{"compound": "copper titanium oxide (CuTi2O5)", "space_group": "#15", "method": "r2SCAN+U, quasi-harmonic to first order, at constant pressure, with the electrons' part, if any", "heat capacity at constant pressure at 300 K (r2SCAN+U) [J/(mol K)]": 152.0}
{"compound": "titanium tantalum oxide (TiTaO4)", "space_group": "#113", "method": "r2SCAN+U, quasi-harmonic to first order, at constant pressure, with the electrons' part, if any", "heat capacity at constant pressure at 300 K (r2SCAN+U) [J/(mol K)]": 114.0}
{"compound": "lithium molybdenum oxide (LiMoO2)", "space_group": "#166", "method": "r2SCAN+U, quasi-harmonic to first order, at constant pressure, with the electrons' part, if any", "heat capacity at constant pressure at 300 K (r2SCAN+U) [J/(mol K)]": 80.4}
{"compound": "LaTiSbO6", "space_group": "#182", "method": "r2SCAN+U, quasi-harmonic to first order, at constant pressure, with the electrons' part, if any", "heat capacity at constant pressure at 300 K (r2SCAN+U) [J/(mol K)]": 170.1}
{"compound": "Fe2GeO4", "space_group": "Fd-3m", "method": "r2SCAN+U, quasi-harmonic to first order, at constant pressure, with the electrons' part, if any", "heat capacity at constant pressure at 300 K (r2SCAN+U) [J/(mol K)]": 135.8}
{"compound": "monoclinic MgWO4", "method": "r2SCAN+U, quasi-harmonic to first order, at constant pressure, with the electrons' part, if any", "heat capacity at constant pressure at 300 K (r2SCAN+U) [J/(mol K)]": 109.2, "measured": "heat capacity 109.08 J/(mol K) (298.15 K, low-temperature calorimetry)"}